At the PBEsol+DMFT at 600 K with a fixed double counting, paramagnetic level, the Mn-Cu-Sn compound MnCu4Sn (F-43m) shows a PM-state E_gap (DMFT) of 0.0 eV, a maximum instantaneous local moment along a single axis (DMFT) of 3.87 Bohr magnetons and a largest long-lived local moment along one axis in paramagnetic DMFT of 3.8 Bohr magnetons.

At the PBEsol+DMFT at 600 K, paramagnetic level, V2Sr7H2O9 (Immm) (double counting: following, kelvin: 600) shows a PM-state E_gap (DMFT) of 0.0 eV, a largest long-lived local moment along one axis in paramagnetic DMFT of 1.9 Bohr magnetons and a maximum instantaneous local moment along a single axis (DMFT) of 2.20 Bohr magnetons.

According to PBEsol+DMFT at 600 K with U = 4 eV, paramagnetic, the titanium vanadium oxide TiVO4 (Cmmm) (u: 4.0, double counting: following, kelvin: 600) has a PM-state E_gap (DMFT) of 0.0 eV, a largest long-lived local moment along one axis in paramagnetic DMFT of 0.9 Bohr magnetons and a maximum instantaneous local moment along a single axis (DMFT) of 1.56 Bohr magnetons.

At the PBEsol+DMFT at 600 K with a fixed double counting, paramagnetic level, full-Heusler GaZrCo2 (Fm-3m) (double counting: fixed, kelvin: 600) shows a PM-state E_gap (DMFT) of 0.0 eV, an effective mass enhancement from dynamical mean-field theory of 1.9, a DMFT electronic specific heat coefficient per formula unit of 27.5 mJ/(mol K²), a largest long-lived local moment along one axis in paramagnetic DMFT of 0.4 Bohr magnetons and a maximum instantaneous local moment along a single axis (DMFT) of 1.46 Bohr magnetons.

According to PBEsol+DMFT at 600 K with a fixed double counting, paramagnetic, the Fe-Pt compound Fe4Pt (R-3m) (double counting: fixed, kelvin: 600) has a PM-state E_gap (DMFT) of 0.0 eV, a largest long-lived local moment along one axis in paramagnetic DMFT of 2.4 Bohr magnetons and a maximum instantaneous local moment along a single axis (DMFT) of 2.66 Bohr magnetons.

At the PBEsol+DMFT at 600 K with no U on the anions, paramagnetic level, beta-MnO2 (double counting: following, kelvin: 600) shows a PM-state E_gap (DMFT) of 0.8 eV, a largest long-lived local moment along one axis in paramagnetic DMFT of 2.8 Bohr magnetons and a maximum instantaneous local moment along a single axis (DMFT) of 3.03 Bohr magnetons. When MnO2 (β, P42/mnm) is measured, the band gap is 0.26 eV.

At the PBEsol+DMFT at 600 K, paramagnetic level, the platinum gallium molybdenum oxide PtGa2MoO6 (Cmmm) (double counting: following, kelvin: 600) shows a PM-state E_gap (DMFT) of 0.0 eV, an effective mass enhancement from dynamical mean-field theory of 5.1, a DMFT electronic specific heat coefficient per formula unit of 23.1 mJ/(mol K²), a largest long-lived local moment along one axis in paramagnetic DMFT of 1.4 Bohr magnetons and a maximum instantaneous local moment along a single axis (DMFT) of 1.93 Bohr magnetons.

At the PBEsol+DMFT at 600 K with a fixed double counting, paramagnetic level, the nickel cobalt iron selenide NiCo2FeSe4 (I-42m) (double counting: fixed, kelvin: 600) shows a PM-state E_gap (DMFT) of 0.0 eV, a largest long-lived local moment along one axis in paramagnetic DMFT of 2.7 Bohr magnetons and a maximum instantaneous local moment along a single axis (DMFT) of 2.94 Bohr magnetons.

According to PBEsol+DMFT at 600 K with a fixed double counting, paramagnetic, the lutetium iron silicide Lu2Fe3Si (P63/mmc) (double counting: fixed, kelvin: 600) has a PM-state E_gap (DMFT) of 0.0 eV, an effective mass enhancement from dynamical mean-field theory of 3.0, a DMFT electronic specific heat coefficient per formula unit of 134.3 mJ/(mol K²), a largest long-lived local moment along one axis in paramagnetic DMFT of 1.3 Bohr magnetons and a maximum instantaneous local moment along a single axis (DMFT) of 2.12 Bohr magnetons.

At the PBEsol+DMFT at 600 K with a fixed double counting, paramagnetic level, the niobium iron germanide NbFeGe (P-62m) (double counting: fixed, kelvin: 600) shows a PM-state E_gap (DMFT) of 0.0 eV, an effective mass enhancement from dynamical mean-field theory of 3.5, a DMFT electronic specific heat coefficient per formula unit of 50.5 mJ/(mol K²), a largest long-lived local moment along one axis in paramagnetic DMFT of 1.4 Bohr magnetons and a maximum instantaneous local moment along a single axis (DMFT) of 2.11 Bohr magnetons.

At the PBEsol+DMFT at 600 K with a fixed double counting, paramagnetic level, the lithium chromium oxide LiCr2O4 (Pmc21) (double counting: fixed, kelvin: 600) shows a PM-state E_gap (DMFT) of 0.0 eV, a largest long-lived local moment along one axis in paramagnetic DMFT of 2.5 Bohr magnetons and a maximum instantaneous local moment along a single axis (DMFT) of 2.79 Bohr magnetons.

At the PBEsol+DMFT at 600 K with a fixed double counting, paramagnetic level, Ni3V2S6 (P-31m) (double counting: fixed, kelvin: 600) shows a PM-state E_gap (DMFT) of 0.0 eV, an effective mass enhancement from dynamical mean-field theory of 1.7, a DMFT electronic specific heat coefficient per formula unit of 36.8 mJ/(mol K²), a largest long-lived local moment along one axis in paramagnetic DMFT of 0.7 Bohr magnetons and a maximum instantaneous local moment along a single axis (DMFT) of 2.02 Bohr magnetons.

According to PBEsol+DMFT at 600 K with a fixed double counting, paramagnetic, the vanadium phosphide V2P (Pnma) has a PM-state E_gap (DMFT) of 0.0 eV, an effective mass enhancement from dynamical mean-field theory of 1.3, a DMFT electronic specific heat coefficient per formula unit of 6.4 mJ/(mol K²), a maximum instantaneous local moment along a single axis (DMFT) of 1.88 Bohr magnetons and a largest long-lived local moment along one axis in paramagnetic DMFT of 0.2 Bohr magnetons.

At the PBEsol+DMFT at 600 K with a fixed double counting, paramagnetic level, KNi2Te2 (I4/mmm) (double counting: fixed, kelvin: 600) shows a PM-state E_gap (DMFT) of 0.0 eV, an effective mass enhancement from dynamical mean-field theory of 1.8, a DMFT electronic specific heat coefficient per formula unit of 24.5 mJ/(mol K²), a largest long-lived local moment along one axis in paramagnetic DMFT of 0.3 Bohr magnetons and a maximum instantaneous local moment along a single axis (DMFT) of 1.02 Bohr magnetons.

According to PBEsol+DMFT at 600 K with a fixed double counting, paramagnetic, CrMnB2 (Amm2) (double counting: fixed, kelvin: 600) has a PM-state E_gap (DMFT) of 0.0 eV, a long-time local moment from DMFT of 1.4 Bohr magnetons and an instantaneous on-site magnetic moment m_inst (DMFT) of 2.30 Bohr magnetons.

According to PBEsol+DMFT at 600 K with a fixed double counting, paramagnetic, the Lu-Fe-Co compound Lu2Fe3Co (R-3m) (double counting: fixed, kelvin: 600) has a PM-state E_gap (DMFT) of 0.0 eV, an effective mass enhancement from dynamical mean-field theory of 2.7, a DMFT electronic specific heat coefficient per formula unit of 74.3 mJ/(mol K²), a largest long-lived local moment along one axis in paramagnetic DMFT of 1.3 Bohr magnetons and a maximum instantaneous local moment along a single axis (DMFT) of 2.17 Bohr magnetons.

At the PBEsol+DMFT at 600 K with a fixed double counting, paramagnetic level, the Co-Al compound Co7Al (Im-3m) (double counting: fixed, kelvin: 600) shows a PM-state E_gap (DMFT) of 0.0 eV, an effective mass enhancement from dynamical mean-field theory of 3.2, a DMFT electronic specific heat coefficient per formula unit of 281.5 mJ/(mol K²), a largest long-lived local moment along one axis in paramagnetic DMFT of 1.3 Bohr magnetons and a maximum instantaneous local moment along a single axis (DMFT) of 1.75 Bohr magnetons.

At the PBEsol+DMFT at 600 K with a fixed double counting, paramagnetic level, LuHfFe4 (F-43m) (double counting: fixed, kelvin: 600) shows a PM-state E_gap (DMFT) of 0.0 eV, an effective mass enhancement from dynamical mean-field theory of 2.4, a DMFT electronic specific heat coefficient per formula unit of 48.7 mJ/(mol K²), a largest long-lived local moment along one axis in paramagnetic DMFT of 1.1 Bohr magnetons and a maximum instantaneous local moment along a single axis (DMFT) of 2.08 Bohr magnetons.

According to PBEsol+DMFT at 600 K with a fixed double counting, paramagnetic, the iron boride FeB3 (C2/m) (double counting: fixed, kelvin: 600) has a PM-state E_gap (DMFT) of 0.0 eV, an effective mass enhancement from dynamical mean-field theory of 1.4, a DMFT electronic specific heat coefficient per formula unit of 5.1 mJ/(mol K²), a largest long-lived local moment along one axis in paramagnetic DMFT of 0.3 Bohr magnetons and a maximum instantaneous local moment along a single axis (DMFT) of 1.68 Bohr magnetons.

According to PBEsol+DMFT at 600 K with no U on the anions and a fixed double counting, paramagnetic, the potassium cobalt sulfide KCo2S2 (I4/mmm) (double counting: fixed, kelvin: 600) has a PM-state E_gap (DMFT) of 0.0 eV, an effective mass enhancement from dynamical mean-field theory of 2.3, a DMFT electronic specific heat coefficient per formula unit of 64.5 mJ/(mol K²), a largest long-lived local moment along one axis in paramagnetic DMFT of 1.0 Bohr magnetons and a maximum instantaneous local moment along a single axis (DMFT) of 1.69 Bohr magnetons.

According to PBEsol+DMFT at 600 K with a fixed double counting, paramagnetic, the sodium cobalt sulfide Na5Co2S5 (I4mm) has a PM-state E_gap (DMFT) of 0.0 eV, an effective mass enhancement from dynamical mean-field theory of 2.0, a DMFT electronic specific heat coefficient per formula unit of 32.1 mJ/(mol K²), a maximum instantaneous local moment along a single axis (DMFT) of 1.79 Bohr magnetons and a largest long-lived local moment along one axis in paramagnetic DMFT of 1.0 Bohr magnetons.

According to PBEsol+DMFT at 600 K with a fixed double counting, paramagnetic, Fe10Zr10Si10H9 (P-4) (double counting: fixed, kelvin: 600) has a PM-state E_gap (DMFT) of 0.0 eV, an effective mass enhancement from dynamical mean-field theory of 2.9, a DMFT electronic specific heat coefficient per formula unit of 424.6 mJ/(mol K²), a largest long-lived local moment along one axis in paramagnetic DMFT of 1.4 Bohr magnetons and a maximum instantaneous local moment along a single axis (DMFT) of 2.14 Bohr magnetons.

According to PBEsol+DMFT at 600 K with a fixed double counting, paramagnetic, TiNiP (Pnma) has a PM-state E_gap (DMFT) of 0.0 eV, an effective mass enhancement from dynamical mean-field theory of 1.2, a DMFT electronic specific heat coefficient per formula unit of 5.6 mJ/(mol K²), a maximum instantaneous local moment along a single axis (DMFT) of 1.63 Bohr magnetons and a largest long-lived local moment along one axis in paramagnetic DMFT of 0.2 Bohr magnetons.

According to PBEsol+DMFT at 600 K with a fixed double counting, paramagnetic, the scandium chromium iron silicide ScCrFeSi2 (Cmme) (double counting: fixed, kelvin: 600) has a PM-state E_gap (DMFT) of 0.0 eV, a long-time local moment from DMFT of 1.8 Bohr magnetons and an instantaneous on-site magnetic moment m_inst (DMFT) of 2.61 Bohr magnetons.

At the PBEsol+DMFT at 600 K with a fixed double counting, paramagnetic level, Fe7Rh2Ga (P4/mmm) (double counting: fixed, kelvin: 600) shows a PM-state E_gap (DMFT) of 0.0 eV, a largest long-lived local moment along one axis in paramagnetic DMFT of 2.6 Bohr magnetons and a maximum instantaneous local moment along a single axis (DMFT) of 2.79 Bohr magnetons.

According to PBEsol+DMFT at 600 K with U = 5.2 eV, paramagnetic, the barium iron ruthenium oxide Ba2FeRuO6 (Fm-3m) (u: 5.2, double counting: following, kelvin: 600) has a PM-state E_gap (DMFT) of 0.8 eV, a largest long-lived local moment along one axis in paramagnetic DMFT of 4.6 Bohr magnetons and a maximum instantaneous local moment along a single axis (DMFT) of 4.60 Bohr magnetons.

According to PBEsol+DMFT at 600 K with no U on the anions, paramagnetic, the copper magnesium oxide Cu2MgO4 (Fd-3m) (double counting: following, kelvin: 600) has a PM-state E_gap (DMFT) of 0.0 eV, an effective mass enhancement from dynamical mean-field theory of 1.5, a DMFT electronic specific heat coefficient per formula unit of 28.8 mJ/(mol K²), a largest long-lived local moment along one axis in paramagnetic DMFT of 0.3 Bohr magnetons and a maximum instantaneous local moment along a single axis (DMFT) of 0.91 Bohr magnetons.

According to PBEsol+DMFT at 600 K with a fixed double counting, paramagnetic, the barium titanium oxide Ba2TiO3 (Immm) (double counting: fixed, kelvin: 600) has a PM-state E_gap (DMFT) of 0.0 eV, an effective mass enhancement from dynamical mean-field theory of 1.4, a DMFT electronic specific heat coefficient per formula unit of 5.7 mJ/(mol K²), a largest long-lived local moment along one axis in paramagnetic DMFT of 0.3 Bohr magnetons and a maximum instantaneous local moment along a single axis (DMFT) of 1.35 Bohr magnetons.

According to PBEsol+DMFT at 600 K with a fixed double counting, paramagnetic, CuFeCr4S8 (F-43m) (double counting: fixed, kelvin: 600) has a PM-state E_gap (DMFT) of 0.0 eV, a largest long-lived local moment along one axis in paramagnetic DMFT of 3.2 Bohr magnetons and a maximum instantaneous local moment along a single axis (DMFT) of 3.29 Bohr magnetons.

According to PBEsol+DMFT at 600 K, paramagnetic, MnTi3N4 (Pm-3m) (double counting: following, kelvin: 600) has a PM-state E_gap (DMFT) of 0.0 eV, a largest long-lived local moment along one axis in paramagnetic DMFT of 3.8 Bohr magnetons and a maximum instantaneous local moment along a single axis (DMFT) of 3.95 Bohr magnetons.

According to PBEsol+DMFT at 600 K with a fixed double counting, paramagnetic, the tantalum iron silicide TaFeSi (Pnma) (double counting: fixed, kelvin: 600) has a PM-state E_gap (DMFT) of 0.0 eV, an effective mass enhancement from dynamical mean-field theory of 2.2, a DMFT electronic specific heat coefficient per formula unit of 21.7 mJ/(mol K²), a largest long-lived local moment along one axis in paramagnetic DMFT of 0.9 Bohr magnetons and a maximum instantaneous local moment along a single axis (DMFT) of 1.90 Bohr magnetons.

At the PBEsol+DMFT at 600 K with a fixed double counting, paramagnetic level, the strontium manganese nitride Sr3MnN3 (P63/m) (double counting: fixed, kelvin: 600) shows a PM-state E_gap (DMFT) of 0.0 eV, an effective mass enhancement from dynamical mean-field theory of 2.9, a DMFT electronic specific heat coefficient per formula unit of 47.3 mJ/(mol K²), a largest long-lived local moment along one axis in paramagnetic DMFT of 1.7 Bohr magnetons and a maximum instantaneous local moment along a single axis (DMFT) of 2.28 Bohr magnetons.